TiWPd2Si2 (P2_1/m, No. 11) was studied in GGA-PBEsol, where its calculated band gap equals 0.00 eV.
GaAlB2N4 (Cm) (-2.4% biaxial strain in the (100) plane) was studied in TPSSh, where its calculated band gap equals 4.63 eV.
Within r²SCAN, Sr2Ag4GaAl3 (P-4m2, No. 115) is found to have a calculated band gap of 0.00 eV.
Within WC+SOC, SrBe2PAs (I4mm) is found to have a calculated band gap of 0.47 eV.
Within G₀W₀@r²SCAN, Zn2MoO4(SeO3) (P2_1, No. 4) (on the r2SCAN structure) is found to have a calculated band gap of 6.25 eV.
Within HSE, CsTbSe4 (P4/nbm, No. 125) (remark: 4f levels left out) is found to have a calculated band gap of 1.25 eV.
Within HSE, AgFe2InTe4 (I-42m) is found to have a calculated band gap of 1.75 eV.
In2SbP (Cm, No. 8) was studied in HSE, where its calculated band gap equals 0.51 eV.
Within HSE, C2H6PONSCl2 (P-1, No. 2) is found to have a calculated band gap of 5.15 eV.
CsRb2Ag3Sb2 (R-3m, No. 166) was studied in HSE, where its calculated band gap equals 1.67 eV.
Hf4ZrS8Te2 (C2/m, No. 12) (at 0.5 GPa) was studied in HSE06+D3(BJ), where its calculated band gap equals 0.36 eV.
Within DFT-LDA, Fe3Co2PtNi6 (Pm, No. 6) is found to have a calculated band gap of 0.00 eV.